Simulation summary

Q: What does r2SCAN+rVV10 give for non-crystalline (In2O3)0.589(Ga2O3)0.196(SiO2)0.214 (remark: a learned potential made the glass)?
A: The density is 6.029 g/cm³, the Young's modulus is 104.197 GPa, the mean coordination of the cations is 5.244, the mean bond length is 2.061 Å and the formation energy is -1.988 eV/atom.

Task: estimate the r2SCAN result for Y5Pt2O12 (C2/m, #12) (remark: may be too low, without LO-TO splitting).
Answer: highest phonon frequency 694 cm-1

Q: What does HSE06 give for V_Nb^× (site 4 of 5) in Nb5WC2N4 (P3m1, #156) (48-atom host supercell, chemical potentials taken from the elemental phases) (remark: doubtful: it includes the strain energy of another functional's geometry)?
A: The formation energy is 4.52 eV.

Task: estimate the r2SCAN result for Ba8Ag3Au2 (Cmmm, #65).
Answer: magnetic moment 0.04 μB/atom

Q: What does HSE06 give for NaAg2Cl3 (I4/mmm, #139)?
A: The lowest optical phonon at the zone centre (negative if imaginary) is 32.73 cm⁻¹.

Q: What does PBEsol0 give for HfSn2S4Se2 (Cm) (+2.4% biaxial strain in the (001) plane)?
A: The calculated band gap is 1.70 eV.

Task: estimate the r2SCAN+U result for GaTiF6 (P-1, #2).
Answer: elastic constant (C45) -3.1 GPa, elastic constant (C46) -13.0 GPa and elastic constant (C56) -28.7 GPa

Q: What does r2SCAN + spin-orbit coupling give for HgCdO2 (C2/m, #12) (remark: The undoped crystal's own electrons and holes change the coefficient by 10 μV/K or more up to 10¹⁸ per cm³ at 900 K, and the second set's often at heavier doping and lower temperature too. Those values hang on the gap, and on giving electrons and holes the same relaxation time. r2SCAN usually makes a gap too narrow. HSE06 gives these bands a gap of 1.97 eV)?
A: The undoped conductivity over relaxation time (best conducting, 600 K) is 0.0010 ×10¹⁸ per Ω m s, the undoped conductivity over relaxation time (best conducting, 900 K) is 0.047 ×10¹⁸ per Ω m s, the undoped conductivity over relaxation time (second, 600 K) is 0.00064 ×10¹⁸ per Ω m s, the undoped conductivity over relaxation time (second, 900 K) is 0.029 ×10¹⁸ per Ω m s, the undoped conductivity over relaxation time (third, 600 K) is 0.00047 ×10¹⁸ per Ω m s and the undoped conductivity over relaxation time (third, 900 K) is 0.022 ×10¹⁸ per Ω m s.